Calculated properties

formula & symmetry & method & valence-band separation Ev1 − Ev2 [eV] \\
\hline
C12H36Br8N6O2Pd3 & P-1 & r2SCAN+rVV10 & 0.01 \\
Ca2GeSe4 & P21 & r2SCAN+rVV10 & 0.01 \\
HgBrCl & P21/m & r2SCAN+rVV10 & 0.23 \\
AuAsF6 & F-43m & r2SCAN & 0.00 \\
KTl2BiCl6 & R3 & r2SCAN+rVV10 & 0.17 \\
Fr2LiLaBr6 & Fm-3m & r2SCAN+rVV10 & 0.00 \\
C12H8Br2O4S2 & C2/c & r2SCAN+rVV10 & 0.14 \\
GeSF2 & Pnna & r2SCAN+rVV10 & 0.00 \\
Cs2RbAs2Cl9 & P-3m1 & r2SCAN+rVV10 & 1.20 \\
NdZnB5O10 & P21/c & r2SCAN & 0.00 \\
KSrBi & Pnma & r2SCAN+rVV10 & 0.00 \\
C34H30N4O12 & P-1 & r2SCAN+rVV10 & 0.09 \\
lead diiodide & P63mc & r2SCAN+rVV10 & 0.00 \\
Li3PmSm2Te6 & C2/m & r2SCAN+rVV10 & 0.04 \\
Rb3PbMg2Cl9 & P-3m1 & r2SCAN+rVV10 & 0.45 \\
Na2Ba4W2O11 & Amm2 & r2SCAN & 0.00 \\
SrLaAgSeS2 & Cmcm & r2SCAN+rVV10 & 0.00 \\
NaCaLuH6 & P-6 & r2SCAN & 0.18 \\
C10H14O3Se & P-1 & r2SCAN+rVV10 & 0.15 \\
Rb4AuBr3 & Cmmm & r2SCAN+rVV10 & 0.85 \\
ordered Mg0.5Hg0.5S & R3m & r2SCAN & 0.00 \\
Tl2SeI2Br4 & I4/m & r2SCAN+rVV10 & 0.00 \\
BaZn2P2 & Pnma & r2SCAN & 0.04 \\
InSnCl3 & R-3 & r2SCAN+rVV10 & 0.62 \\
Rb3PaS8 & I-42m & r2SCAN+rVV10 & 0.28 \\
TiRuCl6 & P31m & r2SCAN+U+rVV10 & 0.00 \\
Rb3Cd2F7 & I4/mmm & r2SCAN & 0.00 \\
C10H10N4O & Cc & r2SCAN+rVV10 & 0.17 \\
Cu3In3Ta2S8 & C2 & r2SCAN & 0.17 \\
Cs2Rb2CdP2 & R-3m & r2SCAN+rVV10 & 0.16 \\
Ac3O4Br & Cmcm & r2SCAN & 0.00 \\
wurtzite gallium(III) antimonide & - & r2SCAN+rVV10 & 0.00 \\